Calculated properties

When SrPo (Fm-3m) is calculated with HSE06, the computed smallest direct gap is 2.349 eV.
We ran TPSSh on hexagonal TlGaSSe (P6₃mc) (remark: doubtful) and found that its computed smallest direct gap is 0.286 eV.
We ran HSE06 on trigonal Ga₃PAs₂ (P3m1) ([0001] axis strained uniaxially by +0.5%) and found that its computed smallest direct gap is 1.689 eV.
When SrHN (Pnma) is calculated with GW (G0W0@PBE), the computed smallest direct gap is 3.250 eV.
When Pb4Sn2S3Se3 (Cm) (-0.5% biaxial strain in the (100) plane) is calculated with optB88-vdW, the computed smallest direct gap is 0.463 eV.
We ran HSEsol on tetragonal Sc₅InN₆ (P4/mmm) ((001) biaxial strain, ε = -3%) and found that its computed smallest direct gap is 1.015 eV.
When Sc2Se2Te (Immm) (+1% biaxial strain in the (001) plane) is calculated with r2SCAN0, the computed smallest direct gap is 3.024 eV.
When the (100) surface of In3Al2Sb5 (Imm2) (6.8 Å film) is calculated with r²SCAN, the computed smallest direct gap is 0.596 eV.
We ran PBE0 on monoclinic ZrTiS₄ (C2/m) and found that its computed smallest direct gap is 2.246 eV.
We ran LMBJ on Mg2Hg2SSe3 (P3m1) (-3% biaxial strain in the (10-10) plane) and found that its computed smallest direct gap is 1.004 eV.
When monoclinic Ga₂PAs (Cm) ((010) biaxial strain, ε = +1%) is calculated with HISS, the computed smallest direct gap is 2.234 eV. Experiment gives GaP0.5As0.5 (alloy, F-43m) a smallest direct gap of 2.04 eV (polycrystal, 1e+17 carriers per cm³, 300 K, electroreflectance).
When tetragonal InAl₂Sb₃ (I-4m2) is calculated with DD-r2SCANH, the computed smallest direct gap is 1.522 eV.
We ran HISS on orthorhombic cesium lead bromide (Pnma) and found that its computed smallest direct gap is 4.156 eV.
We ran MS-B86bl on LiYAuIn (F-43m) (remark: doubtful: the gap is so narrow that the bands may be crossed or inverted) and found that its computed smallest direct gap is 1.103 eV.
When monoclinic RbSbO₂ (C2/c) is calculated with HSE06, the computed smallest direct gap is 3.229 eV.
When trigonal Cd₃Ga₃Si₂SbO₁₄ (P321) is calculated with r2SCAN0, the computed smallest direct gap is 5.172 eV and the median energy of the optical transitions is 13.12 eV.
When rhombohedral MgTiN₂ (R-3m) (biaxially strained by +3% in the (0001) plane, cell otherwise fixed) is calculated with HSE06, the computed smallest direct gap is 2.489 eV, the energy relative to the unstrained cell is 30.45 meV/atom and the mean in-plane stress, positive in tension is 16.53 GPa.
When YWN3 (R3c) (at 5 GPa) is calculated with TM, the computed smallest direct gap is 1.739 eV.
We ran r²SCAN on the (010) surface of Cd4HgSeTe4 (Cm) (4.5 Å film) and found that its computed smallest direct gap is 2.167 eV.
We ran HISS+SOC on the monoclinic Ba₃Si₂As₄ (001) surface (C2/c) (12.9 Å slab) and found that its computed smallest direct gap is 1.674 eV.
We ran TASK on SnC (P3m1) (+1.6% biaxial strain in the (0001) plane) and found that its computed smallest direct gap is 1.117 eV.
We ran LDA+SOC on wurtzite cadmium selenide (P6₃mc) ([1-100] axis strained uniaxially by +2%) and found that its computed smallest direct gap is 0.162 eV. Experiment gives unstrained CdSe (hexagonal, P63mc) a band gap of 1.74 eV.
When sanmartinite (zinc tungstate) (under uniaxial strain of +2.4% in the [001] direction, other dimensions fixed) is calculated with PBEsol, the computed smallest direct gap is 2.874 eV.
We ran PBEsol+D3(BJ) on triclinic C₄H₁₂F₄O₂Se₂Sn₂ (P-1) ([100] axis strained uniaxially by -1.2%) and found that its computed smallest direct gap is 3.976 eV.
We ran HSE06 on tetragonal AgCuZnGeTe₄ (I-4) ((001) biaxial strain, ε = -1%) (remark: doubtful) and found that its computed smallest direct gap is 0.374 eV.
We ran r²SCAN on Ag2HSeI (P21/m) and found that its computed smallest direct gap is 0.951 eV.
We ran OFR2 on tetragonal Ga₂AlSb₃ (I-4m2) and found that its computed smallest direct gap is 0.642 eV.
When hexagonal ScAgO₂ (P6₃/mmc) (lattice parameters set to LuAgO₂ values) is calculated with HSE06, the computed smallest direct gap is 3.966 eV, the shear modulus (Hill average) is 40.45 GPa, the Young's modulus (Hill average) is 102.8 GPa, the elastic constant C11 is 131.4 GPa, the elastic constant C12 is 31.89 GPa and the elastic constant C13 is 35.27 GPa.
When monoclinic KNaTl₂I₄ (P2/m) is calculated with GW (G0W0@r2SCAN), the computed smallest direct gap is 4.476 eV.
We ran LC-ωPBE on monoclinic LuInTa₂O₈ (Cm) and found that its computed smallest direct gap is 11.74 eV.
When rhombohedral NaScS₂ (R-3m) is calculated with r²SCAN, the computed smallest direct gap is 2.840 eV.
We ran GW (G0W0@r2SCAN) on rhombohedral TiVO₃ (R3c) and found that its computed smallest direct gap is 1.063 eV.